DFT results

SG4 gives HgAg2GeTe4 (I-4) (remark: without LO-TO splitting) a highest-frequency Γ mode without LO–TO splitting of 209 1/cm.
r2SCAN gives TiCaO3 (P4mm) (remark: has imaginary modes; without LO-TO splitting) a highest-frequency Γ mode without LO–TO splitting of 662 1/cm.
r2SCAN gives Zn2MnBa2As2O2 (I4/mmm) (biaxial ε∥ = +1%, (001) plane) (remark: without LO-TO splitting) a highest-frequency Γ mode without LO–TO splitting of 374 1/cm.
PET-MAD-S 1.6 (machine-learned potential) predicts that PtPdCd2Ca (Cmcm) (remark: without LO-TO splitting) has a highest-frequency Γ mode without LO–TO splitting of 207 1/cm.
r2SCAN gives PbOsNbLi (F-43m) (remark: without LO-TO splitting) a highest-frequency Γ mode without LO–TO splitting of 374 1/cm.
r2SCAN gives Ga2Zn3CdAg2S8 (P1) (remark: without LO-TO splitting) a highest-frequency Γ mode without LO–TO splitting of 362 1/cm.
PBEsol gives Ag2CdGeS2Se2 (Fmm2) (remark: without LO-TO splitting) a highest-frequency Γ mode without LO–TO splitting of 339 1/cm.
r²SCAN+rVV10 predicts that CaRb6I8 (R-3) (remark: without LO-TO splitting) has a highest-frequency Γ mode without LO–TO splitting of 172 1/cm.
PET-MAD-S 1.6 (machine-learned potential) gives GaSi5 (P-3m1) (remark: doubtful: it relaxed to a cell whose proportions differ from the given one's by over 8%; without LO-TO splitting) a highest-frequency Γ mode without LO–TO splitting of 314 1/cm.
PBEsol predicts that LiAgGa2Se4 (I-42m) (remark: without LO-TO splitting) has a highest-frequency Γ mode without LO–TO splitting of 374 1/cm.
MACE-MPA-0 (machine-learned potential) predicts that La4Sc4Sb3As (Amm2) (remark: without LO-TO splitting) has a highest-frequency Γ mode without LO–TO splitting of 214 1/cm.
r2SCAN predicts that SnTi2Sr3O9 (P-3m1) (under uniaxial strain of -3.6% in the [11-20] direction, other dimensions fixed) (remark: without LO-TO splitting) has a highest-frequency Γ mode without LO–TO splitting of 888 1/cm.